MgFeO3 (Pnma) by r2SCAN+U → ω_p 2.21 eV, root mean square (RMS) electron velocity on the Fermi surface 3.73 ×10⁵ m/s, figure of merit ρ_0λ 40.1 ×10⁻¹⁶ Ω m², minimum plasma energy ħω_p 2.15 eV, ħω_p (max) 2.29 eV, ρλ along the most favorable axis 36.3 ×10⁻¹⁶ Ω m²
Sc6GaSb2 (P-62m) by DFT-r2SCAN → ω_p 1.66 eV, root mean square (RMS) electron velocity on the Fermi surface 1.98 ×10⁵ m/s, figure of merit ρ_0λ 40.1 ×10⁻¹⁶ Ω m², minimum plasma energy ħω_p 1.27 eV, ħω_p (max) 2.25 eV, ρλ along the most favorable axis 23.6 ×10⁻¹⁶ Ω m²
Pd6TeSe (Amm2) by DFT-r2SCAN → ω_p 3.81 eV, root mean square (RMS) electron velocity on the Fermi surface 4.56 ×10⁵ m/s, figure of merit ρ_0λ 16.1 ×10⁻¹⁶ Ω m², minimum plasma energy ħω_p 2.97 eV, ħω_p (max) 4.66 eV, ρλ along the most favorable axis 11.4 ×10⁻¹⁶ Ω m²
Ca2NiSbO6 (P21/m) by r2SCAN+U → ω_p 0.22 eV, root mean square (RMS) electron velocity on the Fermi surface 0.88 ×10⁵ m/s, minimum plasma energy ħω_p 0.18 eV, ħω_p (max) 0.25 eV, ρλ along the most favorable axis 878 ×10⁻¹⁶ Ω m², charge-current spin polarization P_j 100 %
HfRhIrIn (F-43m) by DFT-r2SCAN → ω_p 4.51 eV, root mean square (RMS) electron velocity on the Fermi surface 4.24 ×10⁵ m/s, figure of merit ρ_0λ 11.6 ×10⁻¹⁶ Ω m², charge-current spin polarization P_j 26 %
Na3CeMn2Se6 (C2/m) by DFT-r2SCAN → ω_p 1.10 eV, root mean square (RMS) electron velocity on the Fermi surface 1.86 ×10⁵ m/s, figure of merit ρ_0λ 79.5 ×10⁻¹⁶ Ω m², minimum plasma energy ħω_p 0.54 eV, ħω_p (max) 1.35 eV, ρλ along the most favorable axis 54.5 ×10⁻¹⁶ Ω m²
Sc4RhPd2In (R-3m) by DFT-r2SCAN → ω_p 3.63 eV, root mean square (RMS) electron velocity on the Fermi surface 4.53 ×10⁵ m/s, figure of merit ρ_0λ 18.4 ×10⁻¹⁶ Ω m², minimum plasma energy ħω_p 3.47 eV, ħω_p (max) 3.71 eV, ρλ along the most favorable axis 17.8 ×10⁻¹⁶ Ω m²
Sr2ScPt7P3 (I-4m2) by DFT-r2SCAN → ω_p 2.47 eV, root mean square (RMS) electron velocity on the Fermi surface 3.75 ×10⁵ m/s, figure of merit ρ_0λ 31.6 ×10⁻¹⁶ Ω m², minimum plasma energy ħω_p 1.27 eV, ħω_p (max) 2.89 eV, ρλ along the most favorable axis 23.3 ×10⁻¹⁶ Ω m²
YAuP2 (P4/nmm) by DFT-r2SCAN → ω_p 4.92 eV, root mean square (RMS) electron velocity on the Fermi surface 9.63 ×10⁵ m/s, figure of merit ρ_0λ 21.4 ×10⁻¹⁶ Ω m², minimum plasma energy ħω_p 1.27 eV, ħω_p (max) 5.96 eV, ρλ along the most favorable axis 14.7 ×10⁻¹⁶ Ω m²
Hf2TiNbO (P4/mmm) by DFT-r2SCAN → ω_p 4.35 eV, root mean square (RMS) electron velocity on the Fermi surface 4.03 ×10⁵ m/s, figure of merit ρ_0λ 11.4 ×10⁻¹⁶ Ω m², minimum plasma energy ħω_p 4.32 eV, ħω_p (max) 4.37 eV, ρλ along the most favorable axis 11.1 ×10⁻¹⁶ Ω m²
Nb6RuIn (Pm-3) by DFT-r2SCAN → ω_p 3.44 eV, root mean square (RMS) electron velocity on the Fermi surface 3.29 ×10⁵ m/s, figure of merit ρ_0λ 14.7 ×10⁻¹⁶ Ω m²
V2FePd (P4/mmm) by DFT-r2SCAN → ω_p 4.43 eV, root mean square (RMS) electron velocity on the Fermi surface 3.63 ×10⁵ m/s, figure of merit ρ_0λ 9.50 ×10⁻¹⁶ Ω m², minimum plasma energy ħω_p 2.42 eV, ħω_p (max) 5.14 eV, ρλ along the most favorable axis 6.95 ×10⁻¹⁶ Ω m²